Task: estimate the r2SCAN result for LiMoRh6 intermetallic in P-6m2.
Answer: calculated density 10.96 g cm⁻³, E_compound − E_competing phases 31 meV atom⁻¹, crystal binding energy relative to isolated atoms 5.15 eV per atom and N(E_F) 0.66 per eV per atom

Q: What does r2SCAN give for PrAu4Zn2 intermetallic in I4/mmm?
A: The calculated density is 13.39 g cm⁻³, the E_compound − E_competing phases is -15 meV atom⁻¹ and the N(E_F) is 0.45 per eV per atom.

Task: estimate the PBE result for K2BaWO5 (potassium barium tungsten oxide) in P4/n.
Answer: calculated density 5.05 g cm⁻³, E_compound − E_competing phases 49 meV atom⁻¹ and crystal binding energy relative to isolated atoms 5.31 eV per atom

Task: estimate the r2SCAN result for Y4Co2Zn3 intermetallic in P2/m.
Answer: calculated density 5.98 g cm⁻³, crystal binding energy relative to isolated atoms 3.62 eV per atom and N(E_F) 0.60 per eV per atom